First-principles data

[r2SCAN+rVV10] amorphous Sb15Te56S20Se9 (remark: a learned potential made the glass): harmonic cV at 100 K = 0.187 J/(g K), harmonic cV at 150 K = 0.211 J/(g K), harmonic cV at 200 K = 0.223 J/(g K), harmonic cV at 250 K = 0.229 J/(g K), harmonic cV at room temperature = 0.232 J/(g K), harmonic cV at 400 K = 0.236 J/(g K)
[r2SCAN+rVV10] EuAgBi (P63/mmc): bulk modulus = 46 GPa
[r2SCAN+DMFT at 600 K] CoSr₂N₂ (I4/mmm), double counting: following, bands: r2scan, kelvin: 600: magnetic-ion share of the DMFT DOS at the gap edge where that share is smaller (0 if gapless or if a wide band sets the gap) = 39 %
[r2SCAN with HSE06 band edges] RhSn/SiGe(110) (remark: this method failed its lab check): Ec − EF at the interface = 0.74 eV, EF − Ev at the interface = 0.29 eV
[r2SCAN] PtFe₄Cr (F4̄3m): d ln M/d ln V = 0.71, bulk modulus under hydrostatic loading = 162 GPa
[r2SCAN + SOC] NbGaSrO₅ (C2/c), free holes: absolute Seebeck coefficient S(T = 900 K) at doping level N = 1e+18 cm⁻³ = 816 μV K⁻¹, absolute Seebeck coefficient S(T = 900 K) at doping level N = 1e+19 cm⁻³ = 617 μV K⁻¹, absolute Seebeck coefficient S(T = 900 K) at doping level N = 1e+20 cm⁻³ = 419 μV K⁻¹, absolute Seebeck coefficient S(T = 900 K) at doping level N = 1e+21 cm⁻³ = 223 μV K⁻¹
[r2SCAN shifted to the HSE06 gap] CdMg₃O₄ (Cmmm): refractive index for 589 nm light polarised parallel to the a-axis = 1.87, refractive index nb at 589 nm = 1.86, nc(589 nm) = 1.84
[r2SCAN] AgHfSc (C2/m): real part of the relative permittivity at 633 nm = -5.5, imaginary permittivity ε″ at 633 nm = 22
[r2SCAN] Ca3In2P4 (Pnnm), at 300 K: cubic anharmonic force as a percentage of the harmonic force at classical thermal displacements = 19, percent of heat-carrying phonon scattering due to four-phonon processes = 14, Wigner coherence term as a percentage of total κL = 9
[PET-OMat-S (machine-learned potential)] Hf2PtSi2 (C2/m): E_f = -0.96 eV/atom
[r2SCAN] TiV2Mn2 (I4/mmm), (100) surface: E_vac − EF = 3.69 eV
[r2SCAN] AlAuSc(101̄0) slab (P6̄2c), Sc-terminated, with Sc and 2 Au beneath: Sc surface-atom displacement along the outward normal, referenced to the slab center = -0.16 Å
[r2SCAN+rVV10] Li(110) on NiGe(011) (MnP structure) (remark: this method failed its lab check): ideal work of separation = 2.36 J/m2, work of adhesion (capped at twice the metal surface energy) = 1.10 J/m2, contact angle θ = 0 deg
[r2SCAN+rVV10] Ba2Cu2Se2S (C2/m): electron DOS mass mde = 0.76 m_e, effective DOS Nc (T = 300 K) = 1.7e+19 per cm³, splitting between the lowest and second-lowest conduction bands = 0.57 eV, mh* = 1.1 m_e, valence-band density-of-states effective mass = 2.1 m_e, effective density of states in the valence band at room temperature = 7.7e+19 per cm³
[LDA] Fe₄ZrMg (F4̄3m): mean density of states in a window of roughly ±0.2 eV centred on EF = 0.892 states/eV per atom, spin polarisation near the Fermi level = 8.89 %, largest single-site spin moment (m_max) = 1.599 μB
[r2SCAN] MoTi₁₂Zr₃Ba₁₆O₄₈ (Cm): rigidity modulus = 88 GPa, Young's modulus = 216 GPa